Ga7N3Sb2As2 (P1)
functional: PBEsol+D3
remark: doubtful: it includes the strain energy of another functional's geometry
ΔEf: -0.15 eV/atom

Sn2Ge2Sb5 (P-3m1)
functional: r²SCAN+rVV10
ΔEf: 0.03 eV/atom

Li7Cu5Mn12O32 (lithium copper manganese oxide) (R3, rhombohedral)
functional: r²SCAN+U
ΔEf: -1.81 eV/atom

Y2WO3(SeO3)3 (P-1)
functional: r2SCAN
ΔEf: -2.11 eV/atom

SrPdP (strontium palladium phosphide) (P6_3/mmc, hexagonal)
functional: r2SCAN
ΔEf: -1.13 eV/atom

FeSrSi4O10 (P4/ncc, tetragonal)
functional: r²SCAN+U
ΔEf: -2.99 eV/atom

intermetallic PtCu8 (I4/mmm, tetragonal)
functional: r2SCAN
ΔEf: -0.07 eV/atom

YRu3P4 (Pc)
functional: r²SCAN+rVV10
ΔEf: -0.80 eV/atom

Li3Fe3CrO8 (lithium iron chromium oxide) (C2/m, monoclinic)
functional: r²SCAN+U
ΔEf: -1.92 eV/atom

Mg3Zn3S5Se (P3m1)
functional: r2SCAN
ΔEf: -1.29 eV/atom

BiNb2O7 (bismuth niobium oxide) (P1, triclinic)
functional: r²SCAN+rVV10
ΔEf: -2.39 eV/atom

ZrTaW2Si2 (Fmm2)
functional: PET-OMat-S (machine-learned potential)
ΔEf: -0.36 eV/atom